Q: What does GGA-PBEsol give for AcGaGe in No. 109?
A: The unit-cell volume is 297.1 Å³ and the number of atoms in the cell is 12.

Q: What does MACE-MPA-0 (machine-learned potential) give for CuZn2BSe4 in No. 5?
A: The unit-cell volume (16 atoms) is 328.8 Å³.

Q: What does PET-OMat-S (machine-learned potential) give for ZrNiSi2 in Pmn21?
A: The unit-cell volume (8 atoms) is 115.8 Å³ and the volume per atom is 14.48 Å³.

Q: What does r²SCAN+rVV10 give for Sr2CeThP4 in No. 10?
A: The unit-cell volume is 215.9 Å³ and the number of formula units Z is 1.

Q: What does r2SCAN meta-GGA give for Rb2AuF5 in P4/mmm?
A: The unit-cell volume is 164.0 Å³ and the number of formula units Z is 1.

Q: What does PET-OMat-S (machine-learned potential) give for La3Si4Sn2 in C2/m?
A: The unit-cell volume (18 atoms) is 449.1 Å³ and the volume per atom is 24.95 Å³.

Task: estimate the r2SCAN meta-GGA result for Sc4Rh2Cu3 in No. 12.
Answer: unit-cell volume (18 atoms) 292.5 Å³

Q: What does GFN1-xTB (tight binding) give for In3Ga4AlP8 in No. 6?
A: The unit-cell volume is 374.6 Å³, the number of formula units Z is 1 and the volume per atom is 23.41 Å³.

Q: What does HSE06 hybrid DFT give for Rb2UBr6 in No. 225?
A: The unit-cell volume is 1390 Å³, the number of atoms in the cell is 36 and the volume per atom is 38.62 Å³.

Task: estimate the r2SCAN meta-GGA result for K2CdBr3Cl in No. 8.
Answer: unit-cell volume (Z = 2) 440.0 Å³ and volume per atom 31.43 Å³

Q: What does GGA-PBEsol give for HfTi2C3 in No. 71?
A: The unit-cell volume (12 atoms) is 128.7 Å³.

Q: What does r²SCAN+U give for CuO2 in Pbca?
A: The unit-cell volume is 117.5 Å³ and the number of formula units Z is 4.